Simulation summary

Calculations on pre-perovskite lead titanium oxide (uniaxial strain ∥ [001]: -2.4%) with PBEsol yield a calculated bandgap of 2.33 eV.
Calculations on Ba2ScNpS6 (P21/c) with HSE06 yield a calculated bandgap of 1.50 eV.
Calculations on orthorhombic Al₂TiBr₈ (Pnnm) with HSE06 yield a calculated bandgap of 3.05 eV.
Calculations on tetragonal Cu₂CrTe₄ (P4̄2m) with HSE06 yield a calculated bandgap of 0.00 eV.
Calculations on CaCdZn2S4 (Amm2) with HSE06 yield a calculated bandgap of 2.63 eV.
Calculations on tetragonal Ag₂MgSiTe₄ (I4̄2m) with DD-r2SCANH with spin-orbit coupling yield a calculated bandgap of 1.41 eV.
With HSE06, we obtain for trigonal FePtSbO₆ (P3̄1c) a calculated bandgap of 2.69 eV.
Measurements on ZnSnO3 (phase not stated) find a band gap of 3.5 eV (1e+20 carriers per cm³). With HSE06, we obtain for tetragonal zinc metastannate (ZnSnO₃) (I4/mcm) a calculated bandgap of 2.17 eV.
Calculations on rhombohedral Ta₃C₂ (R3̄c) with HSE06 yield a calculated bandgap of 0.00 eV.
Calculations on huntite-type gadolinium iron borate (after r2SCAN+U structural relaxation) with r2SCAN0 yield a calculated bandgap of 5.22 eV.
Calculations on tetragonal ZnHfWO₆ (P4̄2₁m) with r2SCANh yield a calculated bandgap of 3.94 eV.
When ZnO0.5S0.5 (alloy) is measured, the band gap is 2.6 eV (films by pulsed laser deposition and ALD). Calculations on Zn2OS (I-42d) with HSE06 yield a calculated bandgap of 2.56 eV.
Calculations on triclinic C₁₄H₂₀Co₃N₂₂O₁₀ (P1̄) with HSE06 yield a calculated bandgap of 3.77 eV.
Calculations on PbGd2F8 (C2/m) with HSE06 yield a calculated bandgap of 7.27 eV.
With GW (G₀W₀@r2SCAN), we obtain for defect chalcopyrite HgAl₂Te₄ a calculated bandgap of 2.30 eV.
Calculations on the (101̄0) surface of hexagonal Y₃NiIn₂Ga₃ (P6̄2m) (thickness t = 12.3 Å) with HISS yield a calculated bandgap of 0.00 eV.
With HSE06, we obtain for monoclinic ScTi₂O₅ (Cc) a calculated bandgap of 1.46 eV.
With HSE06 with spin-orbit coupling, we obtain for Li3Ti4PdPt3In3Sn (R3m) a calculated bandgap of 1.07 eV.
Calculations on tetragonal Mg₂Pd₂Pt₄B (I4/mmm) with sX-LDA yield a calculated bandgap of 0.00 eV.
Calculations on monoclinic La₅Si₂BO₁₃ (Pm) with HSE06 yield a calculated bandgap of 6.13 eV.
With HSE06, we obtain for rhombohedral Ca₂Al₃GaB₄O₁₄ (R3) a calculated bandgap of 6.36 eV.
With HSE06, we obtain for monoclinic Lu₄In₂O₉ (C2/c) a calculated bandgap of 3.71 eV.
Calculations on MgGeAs2 (I-42d) with TASK yield a calculated bandgap of 1.97 eV.
Calculations on monoclinic Ta₆C₅ (C2/m) (+2% (001) biaxial strain) with r2SCAN+SOC yield a calculated bandgap of 0.00 eV.